Formula	Space group	Method	Result
AuBa2Si	R3m, rhombohedral	PET-OMAD-S (machine-learned potential)	volume of the conventional unit cell (hexagonal axes, 12 atoms) 458.1 Å³; volume per atom 38.18 Å³
cesium auride	Fm-3m, cubic	DFT-PBEsol	cell volume V (8 atoms) 358.8 Å³; volume per atom 44.85 Å³
Ti2ZnMgO6	R3, rhombohedral	PET-MAD-S 1.6 (machine-learned potential)	unit cell volume (hexagonal axes) 307.7 Å³; number of atoms in the cell 30; volume per atom 10.26 Å³
AgPt2P	Cmcm, orthorhombic	DFT-r2SCAN	unit cell volume 284.3 Å³; number of atoms in the cell 16; volume per atom 17.77 Å³
Sn6Pb2Se5S3	Cm, monoclinic	r²SCAN+rVV10	unit-cell volume 845.6 Å³; number of formula units Z 2
Al3Ga2Lu3O12 garnet	-	DFT-r2SCAN	unit cell volume 1738 Å³; number of atoms in the cell 160
Y8InGa3O2	Pm	DFT-r2SCAN	cell volume 349.4 Å³; number of atoms in the cell 14
In3PAs2	P3m1	PET-OMAD-S (machine-learned potential)	volume of the unit cell 163.6 Å³; number of formula units Z 1
MoNaO2	P-1, triclinic	DFT-r2SCAN	cell volume V 169.0 Å³; number of formula units Z 4; volume per atom 10.56 Å³
ReMo3Se8	Pmm2, orthorhombic	rVV10	unit cell volume (12 atoms) 255.0 Å³
sodium sulfate	I-42d, tetragonal	DFT-PBE	unit-cell volume 409.6 Å³; number of formula units Z 4
Ga7P2As4Sb	R3m, rhombohedral	GFN1-xTB (tight binding)	cell volume V (hexagonal axes, 42 atoms) 1017 Å³; volume per atom 24.22 Å³
ZnMgS2	Pmc21, orthorhombic	DFT-HSE06	volume of the conventional unit cell 170.9 Å³; number of atoms in the cell 8; volume per atom 21.36 Å³
SnZrSe3Te	P21/m	PBE+D3(BJ)	volume of the unit cell (Z = 2) 319.6 Å³; volume per atom 26.64 Å³
AlAg	Cmme, orthorhombic	WC	volume of the unit cell 260.2 Å³; number of atoms in the cell 16; volume per atom 16.26 Å³
RuNi	R-3m	PET-OMat-S (machine-learned potential)	unit cell volume (hexagonal axes, Z = 3) 74.77 Å³; volume per atom 12.46 Å³